According to r2SCAN+rVV10, monoclinic C16H15FN2Pd (No. 15) has a formation enthalpy of -0.06 eV per atom.
At the DFT (r2SCAN) level, monoclinic Ga2Ni4LaCa2 (No. 12) shows a N(EF) of 0.59 per eV per atom.
According to r2SCAN+rVV10, tetragonal AlCs4SbCl12 (No. 123) has a minimum Al–Cl interatomic distance of 2.35 Å, a minimum Sb–Cl interatomic distance of 2.39 Å and a minimum Cs–Cl interatomic distance of 3.46 Å.
At the r2SCAN+U level, CoZrSbO6 (P42nm) shows a density of states effective mass for electrons of 18 m_e, a conduction band effective density of states Nc at 300 K of 1.9e+21 cm⁻³, a gap to the next-higher conduction band in the same spin channel of 0.00 eV, a mh* of 1.9 m_e, a valence-band density-of-states effective mass of 1.8 m_e and an effective density of states in the valence band at 300 K of 6.3e+19 cm⁻³.
According to r2SCAN+rVV10, monoclinic PbAgBr4 (No. 14) has a N(EF) of 0.72 per eV per atom.
At the DFT (r2SCAN) level, monoclinic BiSbV2O8 (No. 3) (biaxial ε∥ = +3%, (100) plane) shows a lowest zone-center optical phonon frequency (negative if imaginary) of -41.17 cm⁻¹, an average high-frequency dielectric constant of 4.129 and a n∞ (orientational average) of 2.032.
According to DFT (r2SCAN), monoclinic Ag5TeO4 (No. 12) has a N(EF) of 0.095 per eV per atom.
According to DFT (r2SCAN), the trigonal SnMg3LiB4H (0001) surface (No. 156) has a surface energy σ of 0.53 J/m2.